Computed values

Ni3Ge4 [C2/m] / r²SCAN / superconducting gap 0.053 meV / London penetration depth 51 nm / coherence length 1500 nm / Sommerfeld coefficient with phonon enhancement 10 mJ/(K² mol of formula units) / states of both spins at Fermi level 0.43 per eV per atom / plasma energy 4.6 eV
orthorhombic Rb4Au2BiSb [Amm2] / r2SCAN + SOC / valence spin splitting 34 meV / valence spin splitting coefficient α 0.16 eV Å / conduction spin splitting 0.00 meV / conduction spin splitting coefficient α 0.12 eV Å
(001) orthorhombic Fe6CoPd5 surface [Immm], thickness t = 16.8 Å / GGA-PBEsol / work function 4.68 eV
BaTaRuAs2 [I-4m2], Ga substituting for As, 1 in 10 / HSE / density of states within about 0.4 eV of the Fermi level 0.329 states/eV per atom
MnU2N3 [Immm], neutral N vacancy, N-rich / r²SCAN / defect formation energy 2.49 eV
orthorhombic Cu2SF [Imma] / r²SCAN / interband ε2 (0.5 eV) 20 / interband ε2 (0.75 eV) 14 / interband ε2 (1 eV) 8.2 / interband ε2 (1.25 eV) 7.3 / interband ε2 (1.5 eV) 5.7 / interband ε2 (2 eV) 3.8
tetragonal IrAgNi2Al4 [I4mm] / r²SCAN / density 8.182 g/cm³ / mean distance to the nearest neighbour 2.533 Å / lattice constant a 4.151 Å / lattice constant c 12.38 Å / mean distance from the Ag site to its 14 nearest neighbours 2.794 Å
amorphous Al67Si16Ba12Sr5 oxide / r2SCAN+rVV10 (remark: a learned potential made the glass) / mean Born charge (Al) 2.65 e / mean Born charge (Ba) 2.63 e / mean Born charge (O) -1.81 e / mean Born charge (Si) 3.06 e / mean Born charge (Sr) 2.45 e
Ag2AuTlTiS4 [P-42m] / MACE-MPA-0 (machine-learned potential) / lowest optical phonon at the zone centre (negative if imaginary) 18.92 cm⁻¹
In2GaAlSiTe4 [P1] / r2SCAN+rVV10 / volume 31.3 Å³/atom
tetragonal Tl3Mn2Cl2F5 [I4/mmm] / r2SCAN+U+rVV10 / energy above hull 17 meV/atom / density 6.64 g/cm³ / formation energy with spin-orbit coupling -2.130 eV/atom
CuTaS3 [Pnma] / r²SCAN / electron density of states mass 2.8 m_e / effective density of conduction states at 300 K 1.2e+20 per cm³ / distance to the next conduction band 0.00 eV / hole mass 1.6 m_e / hole density of states mass 3.4 m_e / effective density of valence states at 300 K 1.6e+20 per cm³